At the HSE06+D3(BJ) level, PtV2Se6 in C2/m (spins ferromagnetic) shows a largest spin moment on one atom of 1.634 μB.

At the WC level, rhombohedral BaOsF6 in R-3 shows a largest spin moment on one atom of 1.445 μB.

According to DFT (r2SCAN), tapiolite FeTa2O6 has a largest spin moment on one atom of 3.666 μB. Measurements on it find an ordered moment of 4.08 μB (for Fe).

According to hybrid DFT (HSE06), triclinic ReTe2Cl12 in P-1 (+1.2% uniaxial deformation along [001]) has a largest spin moment on one atom of 2.551 μB.